crystal, space group, theory, result
ZnCu2Cl4, P-42m, DFT (PBEsol), volume of the unit cell 145.6 Å³; number of formula units Z 1
Co3IrRu2Ta2, C2/m, PET-OMat-S (machine-learned potential), volume of the unit cell (Z = 2) 218.5 Å³
scacchite (manganese(II) chloride), -, HSE06 hybrid DFT, unit-cell volume (hexagonal axes) 237.9 Å³; number of formula units Z 3
MoO3 (molybdenum trioxide), Pa-3, r2SCAN+U, unit cell volume 453.1 Å³; number of formula units Z 8; volume per atom 14.16 Å³
TaTiO4, P21/c, r2SCAN+U, conventional cell volume (Z = 2) 137.2 Å³
TaCu2LiSe3S, Cm, HSE06 hybrid DFT, unit cell volume (16 atoms) 403.6 Å³
ordered CaBr0.5Cl3.5, P1, r2SCAN meta-GGA, cell volume V (10 atoms) 273.5 Å³
TiIn2FCl4, P4/mmm, MACE-MPA-0 (machine-learned potential), unit-cell volume 214.7 Å³; number of atoms in the cell 8; volume per atom 26.84 Å³